Pt$_{2}$RhAuZn$_{2}$ (space group No. 139); r2SCAN+SOC; cell volume (24 atoms): 350.2 Å³
Na$_{2}$UPo$_{3}$ (space group No. 12); r2SCAN+rVV10; unit cell volume (Z = 4): 820.1 Å³
Ag5Te2Se (space group C2/c); r2SCAN; volume of the unit cell (Z = 4): 837.8 Å³
Li$_{3}$LaTi$_{2}$Ta$_{2}$O$_{12}$ (space group No. 201); HSE06; conventional cell volume (Z = 2): 429.6 Å³; volume per atom: 10.74 Å³
NiMnO(SO$_{4}$) (space group No. 74); r2SCAN; conventional cell volume (Z = 4): 368.0 Å³
Ni$_{2}$GeO$_{4}$ (space group No. 62); r2SCAN+U; volume of the conventional unit cell: 298.8 Å³; number of formula units Z: 4
AgBOF$_{2}$ (space group No. 14); r2SCAN; unit cell volume: 699.6 Å³; number of formula units Z: 12
ScBN$_{2}$ (space group No. 156); rMS-RPBEl; volume of the conventional unit cell (Z = 1): 41.91 Å³
CuIn (space group No. 123); PBE; unit-cell volume (2 atoms): 35.70 Å³
Y$_{2}$BiSbO$_{8}$ (space group No. 65); BLYP; unit cell volume (Z = 2): 363.4 Å³; volume per atom: 15.14 Å³
Ba3InO4F (space group I4/mcm); PBEsol; volume of the unit cell: 640.6 Å³; number of formula units Z: 4; volume per atom: 17.79 Å³
CuHg3Te4 (space group P-43m); PBE; unit cell volume: 267.1 Å³; number of formula units Z: 1